DFT results

Compound & Method & Cell volume V [Å³] & Number of atoms in the cell \\
\hline
face-centered cubic Ru & DFT (PBEsol) & 53.43 & 4 \\